Sr2Rh5Ge4 in Fmmm; r2SCAN meta-GGA; calculated band-gap energy: 0.00 eV
P63/mmc Na3P(0001) on P63/mmc MoSe2(0001); r2SCAN+rVV10 with HSE06 band edges; valence band lineup (film measured from the substrate): 0.754 eV; conduction band lineup (film measured from the substrate): 0.510 eV
SrZn2N2 in P-3m1, at 300 K; r2SCAN meta-GGA; κL along a in a single 100 nm grain: 5.7 W/mK; intragrain lattice thermal conductivity along b for a grain size of 100 nm: 5.7 W/mK; grain-interior phonon thermal conductivity parallel to c at 100 nm grain size: 6.3 W/mK
Au2Cu2SnSb in R3m; PET-OMAD-S (machine-learned potential); c11: 93.19 GPa; c12: 87.08 GPa; c13: 89.07 GPa; c33: 151.7 GPa; c44: 18.44 GPa
AgCu2SiF8 in P-1; r2SCAN meta-GGA; magnetic moment on the copper atom: 0.42 μ_B
InSb3Se6 in P2_1/m; a photodiode's simulation (drift-diffusion, with HSE06's gap and carriers and r2SCAN+rVV10's spectrum); photodiode cut-off frequency: 4.57 GHz; efficiency-bandwidth product: 3.80 GHz; photodiode saturation current density: 1165.0 A/cm²; quantum efficiency η at λ = 980 nm: 83 %
TiTe2 contact to single-layer ZrSe3; r2SCAN+rVV10; unrelaxed work of separation W_sep: 0.273 J/m2; interfacial separation d_int: 3.59 Å; contact work function: 5.02 eV; change in E_vac after adding the 2D layer: -0.0360 eV
HgFe(SCN)4 in I-4; r2SCAN meta-GGA (remark: without LO-TO splitting); ω_max(Γ): 2163 cm⁻¹